Calculated properties

[DFT (r2SCAN)] SnIrBr5 [P21]: unit-cell volume = 485.9 Å³, number of atoms in the cell = 14, volume per atom = 34.71 Å³
[DFT (PBE)] Au [I4/mmm]: unit-cell volume (2 atoms) = 35.86 Å³
[MACE-MPA-0 (machine-learned potential)] orthorhombic Cr3Ti [Immm, no. 71]: unit-cell volume = 102.5 Å³, number of formula units Z = 2, volume per atom = 12.81 Å³
[DFT (PBEsol)] tetragonal Mg4S2SeTe [I-42m, no. 121]: unit-cell volume (16 atoms) = 413.1 Å³
[DFT (PBE)] trigonal PbGe2C3 [P3m1, no. 156]: unit-cell volume (6 atoms) = 87.85 Å³
[MACE-MPA-0 (machine-learned potential)] rhombohedral In2Sc2TeSe3 [R3m, no. 160]: unit-cell volume (hexagonal axes) = 1311 Å³, number of formula units Z = 6
[DFT (PBEsol)] hexagonal SrCa3 [P63/mmc, no. 194]: unit-cell volume = 348.0 Å³, number of atoms in the cell = 8
[DFT (PBEsol)] LaY5As5P [Cm]: unit-cell volume (24 atoms) = 582.0 Å³, volume per atom = 24.25 Å³